Calculated properties

Calculations on Sn2STe3 [Cm] with r2SCAN+D3(BJ) yield a cell volume of 441.8 Å³ and a number of atoms in the cell of 12.